DFT results

* PrRhI in P-3m1: r2SCAN+D4 crystal elongation from the Wulff construction 1, flatness of the equilibrium crystal shape 9.51, largest {hkl} Wulff area fraction 83 %, mean surface energy of the equilibrium morphology 0.22 J m⁻², particle sphericity from the Wulff construction 0.46